Computed values

| Formula | Symmetry | System | Method | Result |
|---|---|---|---|---|
| Sr2Pd2Sb | C2/c | - | r2SCAN+rVV10 | formation energy -0.86 eV per atom |
| RbCsAg₃AuP₂ | No. 8 | - | DFT (PBEsol) | calculated band gap 0.80 eV |
| strontium lanthanum silver sulfide SrLaAgS₃ | No. 11 | - | r2SCAN+rVV10 | atomic volume 23.8 Å³/atom |
| ordered CsAcSe₀.₅S₁.₅ | No. 6 | - | r2SCAN meta-GGA | lowest optical phonon frequency at Γ (imaginary shown as negative) 40.90 cm^-1; average ε∞ 4.199; directionally averaged long-wavelength refractive index 2.049 |
| TmCoO3 | Pnma | - | r2SCAN+U | electron effective mass mn* (density of states) 3.4 m_0; CB effective density of states at room temperature 1.6e+20 per cm³; energy distance from the lowest conduction band to the next 0.00 eV; hole effective mass mh* 5.9 m_0; valence-band density-of-states effective mass 15 m_0; effective density of states in the valence band at room temperature 1.4e+21 per cm³ |
| BaHgS2 | Pmc21 | - | r2SCAN+rVV10 | calculated band gap 1.44 eV |
| thallium strontium oxide Tl₂SrO₄ | No. 62 | for T = 300 K | r2SCAN meta-GGA | median MFP of heat-carrying phonons 10 nm; median group velocity of heat-carrying phonons 1.9 km s⁻¹; thermal-conductivity-weighted median phonon lifetime 6.3 ps |
| Hf-Pd-Ag-Cd compound HfPdAgCd | No. 216 | - | MS-PBEl | DOS within ~0.2 eV of EF 0.592 states/eV per atom; avg. Fermi velocity vF 4.955 10⁵ m/s |
| manganese platinum sulfide Mn₂PtS₆ | No. 12 | - | r2SCAN+rVV10 | 11 component of the elastic stiffness tensor in Voigt notation 51.1 GPa; 12 component of the elastic stiffness tensor in Voigt notation 23.4 GPa; 13 component of the elastic stiffness tensor in Voigt notation 42.9 GPa; 22 component of the elastic stiffness tensor in Voigt notation 148 GPa; 23 component of the elastic stiffness tensor in Voigt notation 24.5 GPa; 33 component of the elastic stiffness tensor in Voigt notation 68.6 GPa |
| Re2MnB2 | P-3m1 | - | r2SCAN meta-GGA | incompressibility 233 GPa |
| barium magnesium silver germanide BaMgAgGe₂ | No. 119 | - | r2SCAN meta-GGA | average interband ε₂ between 800 and 2500 nm 13 |
| Cu-Ti-Sn compound Cu₂TiSn | No. 59 | - | r2SCAN meta-GGA | absorptive part of the interband relative permittivity at 3 eV 13; absorptive part of the interband relative permittivity at 5 eV 12 |
| bismuth tin oxide Bi₁₂SnO₂₀ | No. 197 | - | HSE06 hybrid DFT | formation energy -1.15 eV per atom |
| magnesium ruthenium phosphide MgRu₆P₄ | No. 187 | - | r2SCAN meta-GGA | superconducting gap parameter Δ 0.054 meV; London penetration depth λL 70 nm; SC coherence length (ξ) 1100 nm; renormalized Sommerfeld coefficient γ0(1 + λep) 14 mJ/(K² mol of formula units); DOS at EF summed over both spin channels 0.38 per eV per atom; plasma energy ħω_p 3.4 eV |
| Ca3Ag2Al9 | C2/m | Ge substituting for Al (8-fold site), 1 in 18 | r2SCAN+SOC | DOS within ~0.4 eV of EF 0.304 states/eV per atom |
| columbite-type magnesium niobate | - | - | r2SCAN, quasi-harmonic to first order | direction-averaged linear expansion coefficient αL(300 K) computed with the r2SCAN functional 6.3 ×10⁻⁶ K⁻¹; r2SCAN average linear TEC in the range 300–1000 K 7.7 ×10⁻⁶ K⁻¹; average Grüneisen parameter at room temperature (r2SCAN) 1.02; (∂P/∂T)_V at room temperature (r2SCAN) 2.73 MPa/K |